Simulation summary

LiTlSiF₆ (No. 149) by r²SCAN => hole effective mass mh* in the (001) plane 2.1 m0, hole effective mass along the c axis 0.87 m0
Na₂Cr₂PuS₆ (No. 12) by r²SCAN => effective mass of holes in the b direction 2.7 m0, hole effective mass at 3° from the a axis 3.8 m0, hole eff. mass (3° from ab-plane normal) 14 m0
GdDyS₂Br₂ (No. 25) by r2SCAN+rVV10 => effective mass of holes in the b direction 0.22 m0, effective hole mass parallel to a 1.1 m0
Pb₄InSb₃O₁₃ (No. 160) by r²SCAN => hole effective mass mh* in the (001) plane 7.3 m0, hole effective mass along the c axis 4.2 m0
Ac₂MgTiS₆ (No. 12) by r²SCAN => effective mass of holes in the b direction 0.25 m0, hole effective mass at 9 degrees from the direction perpendicular to the bc plane 0.96 m0, hole effective mass mh* at 9° from [001] 2.5 m0
CsFe₂PdBr₈ (No. 1) by r2SCAN+U+rVV10 => mh* at 3° from [110] 2.5 m0, mh* at 3° from [11̄0] 3.9 m0
Rb₃MnH₅ (No. 140) by r²SCAN => hole effective mass mh* in the (001) plane 1.7 m0, hole effective mass along the c axis 1.4 m0
Tl₂BaTa₂O₇ (No. 139) by r²SCAN => hole effective mass mh* in the (001) plane 0.90 m0, hole effective mass along the c axis 8.9 m0
BaSeF₆ (No. 166) by r²SCAN => hole effective mass mh* in the (001) plane 3.6 m0, hole effective mass along the c axis 1.3 m0
hexagonal BaBr2 (P-62m) by r2SCAN+rVV10 => hole effective mass mh* in the (001) plane 2.7 m0, hole effective mass along the c axis 1.6 m0
Ba2AlGeP (P21/m) by r2SCAN+rVV10 => effective mass of holes in the b direction 0.11 m0, hole effective mass mh* at 5° from [001] 0.73 m0, hole effective mass at 5 degrees from the direction perpendicular to the bc plane 7.5 m0
Rb₃K₂InCl₆ (No. 12) by r2SCAN+rVV10 => effective mass of holes in the b direction 3.9 m0, hole effective mass along the c axis 5.8 m0
MgCoF₅ (No. 15) by r2SCAN+U => effective mass of holes in the b direction 7.3 m0, hole effective mass at 2° from the a axis 10 m0
K₂Fe₂O(AsO₄)₂ (No. 62) by r2SCAN+U => effective mass of holes in the b direction 0.94 m0, effective hole mass parallel to a 16 m0
C18H16FNO2S2 (P-1) by r2SCAN+rVV10 => hole effective mass at 10 degrees from the direction perpendicular to the bc plane 2.6 m0, mh* at 10° from [011] 8.1 m0
Sr₇V₄Te₁₂O₄₁ (No. 2) by r²SCAN => mh* at 29° from [11̄1̄] 8.7 m0, mh* at 7° from [11̄1] 12 m0, mh* at 21° from [110] 20 m0